First-principles data

formula	symmetry	case	theory	remark	result
Rb₂CdP₂S₆	P2₁/c	-	r²SCAN+rVV10	-	occupied S 3p band centre relative to the VBM -1.97 eV
amorphous Ta₂O₅–TiO₂–PbO (33.3 mol% Ta₂O₅, 40 mol% TiO₂, 26.7 mol% PbO)	-	-	r²SCAN+rVV10	a learned potential made the glass; this method failed its lab check; its conductivities tend to be low	κ_AF(600 K) 0.804 W/m-K
orthorhombic HfTe₅ (021) on top of rhombohedral InF₃ (011̄2)	-	-	r²SCAN+rVV10	-	shortest nearest-neighbor distance across the interface 2.15 Å; interface dipole Δ -0.85 eV
Zr3S2Se4	R3	-	B1WC	-	calculated band gap E_g 1.34 eV
Ca₂InSn₅	Pbam	-	r²SCAN	-	mean atoms-in-molecules (AIM) basin volume for Ca 14.4 Å³; mean atoms-in-molecules (AIM) basin volume for In 27.8 Å³; mean atoms-in-molecules (AIM) basin volume for Sn 31.0 Å³
(VO)₂(SeO₃)₂·5H₂O	C2/c	-	r²SCAN+U+rVV10	-	main component V_zz of the EFG tensor at V 3.96 ×10²¹ V/m²; V-site field-gradient asymmetry parameter 0.55; size of the V NMR quadrupolar coupling C_Q 4.98 MHz; highest-frequency V NQR line 1.03 MHz; main component V_zz of the EFG tensor at Se -35.0 ×10²¹ V/m²; Se-site field-gradient asymmetry parameter 0.11
Pm-3m VRh3(110) on Pnma CaSnO3(100)	-	-	r²SCAN+rVV10 with HSE06 band edges	this method failed a lab check: a barrier's change between two metals on one substrate	Schottky barrier height for electrons 1.07 eV; Schottky barrier height for holes 3.13 eV
CsZnInCl₆	P312	-	BEEF-vdW	doubtful: it includes the strain energy of another functional's geometry	formation energy -1.45 eV per atom
kamiokite (Fe₂Mo₃O₈)	-	-	r²SCANh	in its own antiferromagnetic order	magnetization M 0.00 Bohr magnetons per atom
RhPSe	Pca21	-	r²SCAN	-	m_e*[001] 0.34 m₀; electron effective mass along the a axis 0.44 m₀; conduction-band effective mass along b 0.67 m₀
Sc5SiSe4	I4/m	-	r²SCAN	-	stiffness matrix element C11 164 GPa; stiffness matrix element C12 47.2 GPa; stiffness matrix element C13 31.1 GPa; stiffness matrix element C33 207 GPa; stiffness matrix element C44 40.0 GPa; stiffness matrix element C66 50.2 GPa
Ba₂LuCrO₆	Fm3̄m	-	r²SCAN+U	-	nearest-neighbour Cr–O distance 1.89 Å; nearest-neighbour Lu–O distance 2.19 Å; nearest-neighbour Ba–O distance 2.89 Å
Fe₂Pd₃Cu	P4/mmm	-	r²SCAN + spin-orbit coupling	-	spin magnetization μ₀M 1.04 T
BeZnSi₂As₄	I4̄	holes	HSE06 + spin-orbit coupling	-	maximum PF/τ at room temperature 8.9 ×10¹⁰ W/(m K² s); maximum PF/τ at 600 K 34 ×10¹⁰ W/(m K² s); maximum PF/τ at 900 K 68 ×10¹⁰ W/(m K² s)
NaSr3NbO6	R-3c	-	HSE06	-	high-frequency relative permittivity 3.58; refr. index 1.89; double refraction 0.045; electronic zero-frequency reflectivity R(0) 0.095; high-frequency polarizability α_∞ 17.7 Å³ per formula unit
Pd₈Ga	I4/mmm	-	PBEsol	-	compression modulus 199 GPa